Simulation summary

When CuRhVS4 (Imma, no. 74) is calculated with r2SCAN, the field gradient Vzz (Cu) is -0.61 ×10²¹ V/m², the field gradient's asymmetry (Cu) is 0.80, the quadrupole coupling size (Cu) is 3.26 MHz, the highest NQR line (Cu) is 1.80 MHz, the field gradient Vzz (Rh) is -2.98 ×10²¹ V/m² and the field gradient's asymmetry (Rh) is 0.27.
We ran HSE06 on AuGeAs2 (C2/m) (at 10 GPa) and found that its lowest optical phonon at the zone centre (negative if imaginary) is 55.12 cm⁻¹.
We ran r2SCAN+U on Sr2Cu2CoAlO7 (Ima2, no. 46) and found that its field gradient Vzz (Al) is -2.73 ×10²¹ V/m², its field gradient's asymmetry (Al) is 0.06, its quadrupole coupling size (Al) is 9.69 MHz and its highest NQR line (Al) is 2.91 MHz.
We ran r2SCAN on Y6PtP2S3 (C2/m, no. 12) and found that its interband ε2 (3 eV) is 5.5 and its interband ε2 (5 eV) is 7.2.
When Y2RhTe (R3m, no. 160) is calculated with r2SCAN+rVV10, the volume is 26.2 Å³ per atom.
We ran r2SCAN on cubic dysprosia (remark: 4f levels left out) and found that its gap slope with pressure is 26.0 meV/GPa, its calculated gap slope with log volume is -4.07 eV, its calculated least direct gap slope with log volume is -4.28 eV and its hydrostatic bulk modulus is 156 GPa. Experiment gives Dy2O3 (Ia-3) a bulk modulus of 149.51 GPa (Mn2O3 type, polycrystal, 298 K, isothermal, resonance).
When Ti4ZrV3C4 (R3m, no. 160) is calculated with PBEsol, the density of states within about 0.4 eV of the Fermi level is 0.785 states/eV per atom, the shear modulus (Hill average) is 46.77 GPa, the Young's modulus (Hill average) is 127.7 GPa, the elastic constant C11 is 229.8 GPa, the elastic constant C12 is 118.5 GPa and the elastic constant C13 is 103.6 GPa.
When YMnCl6 (C2) is calculated with HSE06, the sizes of the largest moments within atomic spheres (Mn) is 3.74 μB.
We ran HSE06 on alpha-Sr2Cu(BO3)2 and found that its sizes of the largest moments within atomic spheres (Cu) is 0.73 μB.
We ran r2SCAN on CsCl-type strontia and found that its energy above hull is 381 meV/atom, its cohesive energy is 4.91 eV/atom and its density is 5.76 g/cm³. As measured, SrO (Fm-3m) has a cohesive energy of 5.19 eV per atom. As measured, SrO (cubic, Fm-3m) has a density of 5.1 g/cm³ (298 K).
We ran HSE06 on Ca3TeO6 (P21/c) (remark: without LO-TO splitting) and found that its highest zone-center phonon is 740 cm⁻¹.
We ran r2SCAN with HSE06 band edges on the oxygen self-interstitial in LaVO4 (lanthanum vanadate) (P21/c, no. 14) (under the most favorable growth conditions for the defect) and found that its formation energy with Fermi level in mid gap is 2.26 eV.
We ran r2SCAN on ErCoIn5 (P4/mmm, no. 123) and found that its states at the Fermi level per eV per atom of its element (Er 5d) is 0.36, its states at the Fermi level per eV per atom of its element (Co 3d) is 0.69, its states at the Fermi level per eV per atom of its element (In 5s) is 0.035 and its states at the Fermi level per eV per atom of its element (In 5p) is 0.18.
When Ru3Al2Si3 (P-1, no. 2) is calculated with r2SCAN+SOC (remark: The undoped crystal's own electrons and holes change the coefficient by 10 μV/K or more up to 10¹⁸ per cm³ at 300 K, up to 10¹⁹ at 600 K and up to 10²⁰ at 900 K, and the second set's often at heavier doping and lower temperature too. Those values hang on the gap, and on giving electrons and holes the same relaxation time. HSE06 gives these bands a gap of 0.60 eV), the undoped Seebeck coefficient (300 K) is 173 μV/K, the undoped Seebeck coefficient (600 K) is 162 μV/K and the undoped Seebeck coefficient (900 K) is 160 μV/K.
When C5H4N2Se2 (P21/m) is calculated with rVV10, the volume is 12.0 Å³ per atom.
When Dy2O2(SO4) (dysprosium oxysulfate) (C2/c, no. 15) is calculated with r2SCAN, the vibrational free energy (50 K) is 81 meV/atom, the vibrational free energy (100 K) is 80 meV/atom, the vibrational free energy (200 K) is 70 meV/atom, the vibrational free energy (298 K) is 54 meV/atom, the vibrational free energy (600 K) is -29 meV/atom and the vibrational free energy (1000 K) is -191 meV/atom.